Simulation summary

(100) Sr8Fe3N8 surface [#12], terminated by a half-occupied layer of Sr over SrN; r2SCAN meta-GGA; work function: 2.6 eV
SrSc2In2 [#127]; r2SCAN meta-GGA; ΔHf: -0.4 eV per atom
LaRhPtAl2 [#129]; r2SCAN meta-GGA; reflectivity (450 nm): 50 %; reflectivity (550 nm): 53 %; reflectivity (633 nm): 54 %; reflectivity (650 nm): 54 %
Ba3As4 [#43]; r2SCAN+rVV10 and r2SCAN (remark: signs depend on the cell's orientation); piezoelectric stress constant (e15): -0.08 C/m²; piezoelectric stress constant (e24): 0.01 C/m²; piezoelectric stress constant (e31): -0.07 C/m²; piezoelectric stress constant (e32): -0.05 C/m²; piezoelectric stress constant (e33): -0.13 C/m²
AgMn2InSe4 [#121]; r2SCAN+rVV10; computed minimum direct energy gap: 1.51 eV
NiPd2Se4 [#12]; r2SCAN meta-GGA; interband imaginary permittivity ε″ at 0.5 eV: 119; interband imaginary permittivity ε″ at 0.75 eV: 81; interband imaginary permittivity ε″ at 1 eV: 51; interband imaginary permittivity ε″ at 1.25 eV: 36; interband imaginary permittivity ε″ at 1.5 eV: 24; interband imaginary permittivity ε″ at 2 eV: 14
Cd2GeTe4 [#82], copper interstitial defect (Cu_i); r2SCAN+rVV10 (remark: may include the filling of a band); Cu binding energy (one added atom): -0.59 eV
SbAsS3 [#14]; r2SCAN+rVV10; ΔHf: -0.2 eV per atom
Ag2HgSiTe3Se [Cm]; HSE06 hybrid DFT; computed minimum direct energy gap: 0.93 eV; computed band-gap energy (incl. SOC): 0.80 eV; computed SOC-corrected minimum direct gap: 0.80 eV
SrLaInO4 [#29]; r2SCAN shifted to the HSE06 gap; RI (long-wavelength limit): 1.96; optical dielectric constant: 3.83; refractive index at a wavelength of 589 nm: 2.00; long-wavelength Δn: 0.009; double refraction for 589 nm light: 0.011; Abbe number (νd): 34
(010) ScSeS surface [#2], 9.6 Å thick; DFT (PBEsol); surface energy σ: 0.3 J/m^2
NbFeRuIr [#47]; r2SCAN meta-GGA; interband imaginary permittivity ε″ at 0.5 eV: 75; interband imaginary permittivity ε″ at 0.75 eV: 58; interband imaginary permittivity ε″ at 1 eV: 45; interband imaginary permittivity ε″ at 1.25 eV: 36; interband imaginary permittivity ε″ at 1.5 eV: 31; interband imaginary permittivity ε″ at 2 eV: 38
NbWO5 [#15]; r2SCAN+U; electric field gradient (EFG) Vzz at niobium nuclei: 16.6 ×10²¹ V/m²; ηQ(Nb): 0.49; unsigned quadrupole coupling constant (QCC) of Nb: 129 MHz; highest Nb NQR frequency: 21.0 MHz; electric field gradient (EFG) Vzz at tungsten nuclei: 24.7 ×10²¹ V/m²; ηQ(W): 0.51
BaCaPdAu [#160]; r2SCAN meta-GGA; CIELAB lightness L*: 75; redness (a*): 9; b* value: 3; C* (CIELAB color): 10
CuInGa3 [#11]; DFT-LDA (remark: doubtful: it includes the strain energy of another functional's geometry); ΔHf: 0.0 eV per atom
HfFeGe [#139]; r2SCAN meta-GGA; saturation magnetic polarisation Js: 0.62 T; electron spin polarisation at εF: -4 %
Y6SnSi2Te3 [#12]; HSE06 hybrid DFT; computed VBM–CBM gap: 0.0 eV
Li2Ca2BiSb [P-6m2]; HSE06 hybrid DFT; computed minimum direct energy gap: 1.55 eV; computed band-gap energy (incl. SOC): 0.45 eV; computed SOC-corrected minimum direct gap: 1.21 eV
MoO3(100) on Sb2AsS2(20-1); r2SCAN+rVV10; interfacial work of separation: 0.324 J/m^2; minimum distance across the interface d_min: 2.76 Å; interface dipole (ID): 2.02 eV
Mg2TaNi3Bi3 [#9]; r2SCAN meta-GGA; mean atoms-in-molecules (AIM) charge on Mg: 1.60 e; mean atoms-in-molecules (AIM) charge on Ta: 1.22 e; mean atoms-in-molecules (AIM) charge on Ni: -0.88 e; mean atoms-in-molecules (AIM) charge on Bi: -0.58 e
CsKRbBiF6 [#146]; SevenNet-l3i5 (machine-learned potential) (remark: doubtful: the cell and its end members may not have kept one structure); excess enthalpy over a mechanical mixture of R3 CsRb2BiF6 and R3 CsK2BiF6: -6.521 meV/atom
BaPb3Cl8 [#139]; r2SCAN+rVV10; E_hull: 35 meV/atom; cohesion energy: 3.66 eV per atom; volumetric mass density: 4.96 g/cm³; DFT+SOC formation energy: -1.737 eV per atom
K3NaPu2O9 [#164]; r2SCAN meta-GGA; nearest-neighbour bond length d(Pu–O): 1.91 Å; nearest-neighbour bond length d(Na–O): 2.35 Å; nearest-neighbour bond length d(K–O): 2.96 Å
CuMgP4O12 [#15], at T = 300 K; r2SCAN meta-GGA; κph ∥ a: 2.1 W/m·K